DFT results

r²SCAN predicts that Ti8O13 (space group P-1) has a ΔHf of -3.20 eV per atom. r2SCAN+U gives monoclinic Mg4V3O7 (space group #12) a ΔHf of -2.66 eV per atom. BLYP gives sylvanite AgAuTe4 a ΔHf of -0.08 eV per atom. rev-vdW-DF2 gives cubic NbTa2Mo (space group #225) a ΔHf of -0.08 eV per atom. HSE gives cotunnite-type SrH2 (space group Pnma) a ΔHf of -0.60 eV per atom. When it is measured, the formation enthalpy is -42.3 kcal/mol (distorted PbCl2 type). HSE predicts that trigonal Cd2SnS2Te (space group #156) (remark: doubtful: it includes the strain energy of another functional's geometry) has a ΔHf of -0.42 eV per atom. r²SCAN predicts that orthorhombic InGaSn (space group #69) has a ΔHf of 0.13 eV per atom. HSE gives hexagonal ordered HfSb0.25As0.5P0.25 (space group #187) (remark: doubtful: it includes the strain energy of another functional's geometry) a ΔHf of -1.08 eV per atom. r²SCAN gives tetragonal SrZn2GaGe (space group #107) a ΔHf of -0.45 eV per atom. HSE gives TlInAl2Po4 (space group P4/nbm) a ΔHf of -0.35 eV per atom. r²SCAN predicts that orthorhombic Y2PdO4 (space group #61) has a ΔHf of -2.92 eV per atom. HSE gives NaCO3 (space group R-3c) a ΔHf of -1.22 eV per atom. r2SCAN+rVV10 gives tetragonal MgInBi2 (space group #123) a ΔHf of -0.03 eV per atom. MS-PBEl gives rhombohedral BaRh2Zn (space group #166) a ΔHf of -0.27 eV per atom. r2SCAN+rVV10 predicts that trigonal In2VTe4 (space group #164) has a ΔHf of -0.49 eV per atom. r²SCAN predicts that Mo2Mn3Ge (space group P63/mmc) has a ΔHf of -0.02 eV per atom. HSE predicts that tetragonal Rb2ZnSiTe4 (space group #121) has a ΔHf of -0.72 eV per atom. r2SCAN+U+rVV10 gives monoclinic KLiCrCl6 (space group #5) a ΔHf of -1.50 eV per atom. r2SCAN+rVV10 predicts that Sc7CBr12 (space group R3) has a ΔHf of -1.76 eV per atom. r2SCAN+U predicts that monoclinic CaCr2O4 (space group #12) has a ΔHf of -2.69 eV per atom. When CaCr2O4 (phase not stated) is measured, the formation enthalpy is -1830 kJ/mol (298 K). r2SCAN+rVV10 gives monoclinic La6Sb5As (space group #12) a ΔHf of -1.56 eV per atom. r²SCAN predicts that monoclinic Mg2Ga2Al3 (space group #12) has a ΔHf of -0.05 eV per atom. optB86b-vdW gives rhombohedral Pt2S3 (space group #166) a ΔHf of -0.37 eV per atom. r²SCAN predicts that monoclinic Cs3Nd2DyO6 (space group #12) has a ΔHf of -2.80 eV per atom. r²SCAN gives tetragonal Y2CoCu3Ga4 (space group #115) a ΔHf of -0.46 eV per atom. SevenNet-l3i5 (machine-learned potential) gives rhombohedral Co2In3MnS8 (space group #166) a ΔHf of -0.40 eV per atom. r2SCAN+rVV10 gives monoclinic Ta2WS6 (space group #12) a ΔHf of -1.03 eV per atom. r2SCAN+U predicts that Mo3O5 (space group P-1) has a ΔHf of -1.91 eV per atom. r²SCAN gives orthorhombic TaMoGaB3 (space group #63) a ΔHf of -0.52 eV per atom. r²SCAN gives Au8In2Al (space group Immm) a ΔHf of -0.18 eV per atom. PBEsol+D3(BJ) predicts that CsRb4F5 (space group C2/m) has a ΔHf of -3.03 eV per atom. HSEsol predicts that rhombohedral Cu7ScAl6O14 (space group #148) has a ΔHf of -2.29 eV per atom.